Formula	Symmetry	Case	Theory	Remark	Result
Li2US3	C2/m	-	DFT (r2SCAN)	-	net spin moment 0.33 μ_B/atom
ZnCrSF<sub>5</sub>	P1, triclinic	-	hybrid DFT (HSE06)	-	high-frequency dielectric constant ε<sub>∞</sub> 2.40; RI 1.55; n<sub>max</sub> − n<sub>min</sub> 0.135; electronic zero-frequency reflectivity R(0) 0.046; electronic polarizability 9.80 Å³ per formula unit
Y2Au3Sn	Pmm2	-	DFT (r2SCAN)	-	electric field gradient V<sub>zz</sub> at Sn 16.6 ×10²¹ V/m²; electric field gradient asymmetry η at the tin nucleus 0.29
Co<sub>2</sub>NiPt<sub>6</sub> intermetallic	Fmmm, orthorhombic	-	DFT (r2SCAN)	-	magnitude of the spin contribution to the cobalt magnetic moment in the presence of SOC 2.27 μB; magnitude of the spin contribution to the nickel magnetic moment in the presence of SOC 1.04 μB; magnitude of the spin contribution to the platinum magnetic moment in the presence of SOC 0.34 μB; net spin moment with SOC 7.26 μB per formula unit
PrNd<sub>3</sub> intermetallic	I4/mmm, tetragonal	(112)-oriented surface	DFT (r2SCAN)	-	work function Φ 3.18 eV
sodium palladium hydride (Na<sub>2</sub>PdH<sub>6</sub>)	Fm-3m, cubic	-	r2SCAN with spin–orbit coupling	-	energy separation of the spin-split valence bands 0.00 meV; valence-band spin-splitting coefficient α 0.00 eV Å; conduction-band spin splitting Δ<sub>c</sub> 0.00 meV; spin-splitting coefficient α for conduction electrons 0.00 eV Å
neptunium boride (NpB<sub>4</sub>)	P4/mbm, tetragonal	237Np nuclear gamma resonance (NGR) spectrum	DFT (r2SCAN)	-	isomeric shift of Np referred to NpAl<sub>2</sub> 15 mm/s
CoPt5Sb	P4/mmm	-	DFT (r2SCAN)	-	NN Pt–Sb separation 2.70 angstrom; NN Co–Pt separation 2.75 angstrom; closest Pt–Pt contact distance 2.75 angstrom
C<sub>8</sub>H<sub>5</sub>NO<sub>6</sub>	C2/c, monoclinic	-	r2SCAN+rVV10	-	effective mass of holes in the b direction 4.2 m_e; a-axis hole mass m<sub>h</sub>,a 7.1 m_e
Hf<sub>2</sub>N<sub>2</sub>S	P6<sub>3</sub>/mmc, hexagonal	-	PET-MAD-S 1.6 (machine-learned potential)	-	bulk modulus 169 GPa
PtB2O4	C2/c	-	hybrid DFT (HSE06)	doubtful: it includes the strain energy of another functional's geometry	heat of formation -1.65 eV per atom
P213 PtAl(111) on P-3m1 CaO2H2(0001)	-	-	r2SCAN+rVV10	this method failed a lab check: work of separation	work of separation per unit area 0.88 J m⁻²
potassium copper cobalt chloride (KCuCoCl<sub>5</sub>)	C2/c, monoclinic	-	r2SCAN+U+rVV10	-	electric field gradient V<sub>zz</sub> at K 1.11 ×10²¹ V/m²; electric field gradient asymmetry η at the potassium nucleus 0.35; magnitude of e²qQ/h at the K site 1.62 MHz; highest K NQR frequency 0.827 MHz; electric field gradient V<sub>zz</sub> at Cu -14.0 ×10²¹ V/m²; electric field gradient asymmetry η at the copper nucleus 0.02
Cd3P2O8	P-1	-	hybrid DFT (HSE06)	-	calculated lowest direct bandgap 4.431 eV; VRH shear modulus G 20.42 GPa; Hill-averaged Young's modulus 55.18 GPa; Poisson's ratio (Voigt–Reuss–Hill average) 0.351; longitudinal sound speed in the polycrystalline material 4.230 km/s; transverse elastic wave velocity in the polycrystal 2.028 km/s
chalcopyrite AgAlSe<sub>2</sub>	-	point defect Se<sub>i</sub>	r2SCAN with HSE06 band edges	further charges may be stable	E(0/1+) - E<sub>VBM</sub> 0.47 eV; E<sub>CBM</sub> - E(0/1+) 1.84 eV; E(2−/0) - E<sub>VBM</sub> 2.06 eV; E<sub>CBM</sub> - E(2−/0) 0.25 eV
Cs(NH<sub>3</sub>)<sub>2</sub>Te	C2/c, monoclinic	-	r2SCAN+rVV10	-	electric field gradient V<sub>zz</sub> at Cs -10.3 ×10²¹ V/m²; electric field gradient asymmetry η at the cesium nucleus 0.54; magnitude of e²qQ/h at the Cs site 0.854 MHz; highest Cs NQR frequency 0.177 MHz; electric field gradient V<sub>zz</sub> at N -7.27 ×10²¹ V/m²; electric field gradient asymmetry η at the nitrogen nucleus 0.04
ZrTi<sub>2</sub>Au intermetallic	P4<sub>2</sub>/mmc, tetragonal	-	DFT (r2SCAN)	-	Zr 4d orbital occupancy per atom 3.3; Zr 4d-band center vs. E<sub>F</sub> (occupied states) -1.65 eV; Ti 3d orbital occupancy per atom 2.9; Ti 3d-band center vs. E<sub>F</sub> (occupied states) -1.08 eV; Au 5d orbital occupancy per atom 9.4; Au 5d-band center vs. E<sub>F</sub> (occupied states) -5.37 eV
Rb<sub>2</sub>MgI<sub>2</sub>Cl<sub>2</sub>	I4/mmm, tetragonal	-	r2SCAN+rVV10 shifted to the HSE06 gap	-	long-wavelength index of refraction 1.79; high-frequency dielectric constant ε<sub>∞</sub> 3.19; refractive index at 589 nm 1.82; long-wavelength refractive-index anisotropy 0.041; Δn at 589 nm 0.049; Abbe value 32
Zr<sub>6</sub>SiGe<sub>5</sub>	C2, monoclinic	-	GAM	-	N(E) within ~0.4 eV of E<sub>F</sub> 0.339 states/eV per atom
WC-type ZrTe	-	-	HISS	-	lowest optical phonon frequency at Γ (imaginary shown as negative) 210.8 cm-1
vanadium nickel silicide (VNi<sub>6</sub>Si)	P4/mmm, tetragonal	uniaxial strain ε = +0.8% along [100]	DFT (PBEsol)	-	N(E) within ~0.2 eV of E<sub>F</sub> 0.770 states/eV per atom; E<sub>strain</sub> 0.442 meV per atom; axial stress under uniaxial loading (tensile positive) 1.726 GPa
amorphous Al<sub>23.3</sub>Sr<sub>8.8</sub>Hf<sub>8</sub>O<sub>59.8</sub>	-	-	r2SCAN+rVV10	a learned potential made the glass	volumetric mass density 4.81 g/cc
(011) SrLaZnRuO<sub>6</sub> surface	Pc, monoclinic	-	DFT (r2SCAN)	may be polar	surface energy σ 1.22 J m⁻²
chalcocyanite (CuSO<sub>4</sub>)	-	(110)-oriented surface, terminated by O over 2 O	DFT (r2SCAN)	-	surface energy σ 0.49 J m⁻²
Ca2Rh5AgB2	P4/mbm	-	DFT (r2SCAN)	-	Rh 4d orbital occupancy per atom 8.5; Rh 4d-band center vs. E<sub>F</sub> (occupied states) -2.41 eV; Ag 4d orbital occupancy per atom 9.8; Ag 4d-band center vs. E<sub>F</sub> (occupied states) -4.46 eV; B 2p orbital occupancy per atom 2.4; B 2p-band center vs. E<sub>F</sub> (occupied states) -4.13 eV
Ti<sub>3</sub>NbIn<sub>2</sub> intermetallic	P-3m1, trigonal	-	DFT (r2SCAN)	-	optical reflectivity R at 450 nm 51 %; optical reflectivity R at 550 nm 56 %; optical reflectivity R at 633 nm 58 %; optical reflectivity R at 650 nm 58 %
Pm-3n Nb3Ge(110) on Fm-3m Au(111), fit 2	-	-	r2SCAN+rVV10	-	work of separation per unit area 3.86 J m⁻²; shortest interfacial contact distance 2.74 angstrom; contact potential difference -1.58 eV
TiW<sub>4</sub> intermetallic	C2/m, monoclinic	-	DFT (r2SCAN)	the magnetic order is undecided	maximum on-site magnetic moment 0.20 μB; saturation magnetization 0.00 T; Fermi-level spin polarization magnitude 0.00 %; magnetic energy difference ΔE = E<sub>other</sub> − E<sub>FM</sub> (lowest-energy other order) -3 meV per magnetic atom
Cs<sub>2</sub>PS<sub>5</sub>	P-1, triclinic	-	hybrid DFT (HSE06)	-	calculated minimum vertical gap between the valence and conduction bands 3.26 eV; calculated E<sub>g</sub> (with SOC) 3.24 eV
Pd<sub>12</sub>SiBi<sub>3</sub>	P4/mmm, tetragonal	-	DFT (r2SCAN)	-	heat of formation -0.25 eV per atom
Ba<sub>3</sub>SiBr<sub>2</sub>	Immm, orthorhombic	-	r2SCAN+rVV10	-	Fermi-level density of states 0.10 per eV per atom
SrAu<sub>3</sub>Al<sub>3</sub> intermetallic	Pmmn, orthorhombic	-	DFT (r2SCAN)	-	spin polarization of the current (negative for minority spin) 0.00 %; smallest principal plasma frequency 3.40 eV; plasma frequency maximized over polarization directions 5.83 eV; resistivity–MFP product 17.7 10⁻¹⁶ Ω m²; ρλ along the best axis 11.9 10⁻¹⁶ Ω m²; resistivity–mean free path product along the least favorable axis 31.6 10⁻¹⁶ Ω m²